Calculated properties

1. Zr2Pd2In in P4/mbm: Meep, on r2SCAN 248 nm extinction ratio as a wire-grid polarizer 32.0 dB, TM transmittance of the wire-grid polarizer at 248 nm 46 %
2. Ba5La19Bi3S29 in P1, gap: HSE06, wavelength: 248, period: 100, width: 30, height: 150: Meep, on r2SCAN with the gap of HSE06 248 nm extinction ratio as a wire-grid polarizer 51.3 dB, TM transmittance of the wire-grid polarizer at 248 nm 41 %
3. Sr4Fe4O11 in Cmmm: Meep, on r2SCAN with the gap of HSE06 248 nm extinction ratio as a wire-grid polarizer 19.3 dB, TM transmittance of the wire-grid polarizer at 248 nm 42 %